r2SCAN+rVV10 predicts that Hg₂TeO₄ in C2/c has an electron effective mass parallel to the layers of 0.43 m₀, an electron effective mass for density of states calculations of 0.84 m₀, a 300 K effective density of conduction-band states NC of 1.9e+19 per cm³, an energy offset of the second conduction band from the first of 1.40 eV, an effective mass of holes of 1.3 m₀ and an effective hole mass in the layer plane of 2.5 m₀.
r2SCAN+rVV10 predicts that C4H5AgN4O3 in P21 has an electron effective mass parallel to the layers of 2.0 m₀, an electron effective mass for density of states calculations of 2.9 m₀, a 300 K effective density of conduction-band states NC of 1.3e+20 per cm³, an energy offset of the second conduction band from the first of 0.00 eV, an effective mass of holes of 2.8 m₀ and an effective hole mass in the layer plane of 1.9 m₀.
r2SCAN+rVV10 predicts that HgSb₂Se₂Cl₂ in C2/m has an electron effective mass parallel to the layers of 0.14 m₀, an electron effective mass for density of states calculations of 0.36 m₀, a 300 K effective density of conduction-band states NC of 5.5e+18 per cm³, an energy offset of the second conduction band from the first of 1.30 eV, an effective mass of holes of 0.39 m₀ and an effective hole mass in the layer plane of 0.33 m₀.
r2SCAN+rVV10 gives LiGa(NH2)4 in P21 an electron effective mass parallel to the layers of 0.45 m₀, an electron effective mass for density of states calculations of 0.46 m₀, a 300 K effective density of conduction-band states NC of 7.8e+18 per cm³, an energy offset of the second conduction band from the first of 2.26 eV, an effective mass of holes of 2.7 m₀ and an effective hole mass in the layer plane of 2.4 m₀.
r2SCAN+rVV10 gives GaSnI₂Cl in Cmcm an electron effective mass parallel to the layers of 0.47 m₀, an electron effective mass for density of states calculations of 0.73 m₀, a 300 K effective density of conduction-band states NC of 1.6e+19 per cm³, an energy offset of the second conduction band from the first of 0.06 eV, an effective mass of holes of 0.54 m₀ and an effective hole mass in the layer plane of 0.58 m₀.
r2SCAN+rVV10 predicts that NbSeSBr2 in P-1 has an electron effective mass parallel to the layers of 1.5 m₀, an electron effective mass for density of states calculations of 4.3 m₀, a 300 K effective density of conduction-band states NC of 2.3e+20 per cm³, an energy offset of the second conduction band from the first of 0.33 eV, an effective mass of holes of 2.5 m₀ and an effective hole mass in the layer plane of 4.2 m₀.
r2SCAN+rVV10 gives Rb(O₂)F₂ in P1̄ an electron effective mass parallel to the layers of 37 m₀, an electron effective mass for density of states calculations of 23 m₀, a 300 K effective density of conduction-band states NC of 2.8e+21 per cm³, a gap to the next-higher conduction band in the same spin channel of 0.65 eV, an effective mass of holes of 9.7 m₀ and an effective hole mass in the layer plane of 9.9 m₀.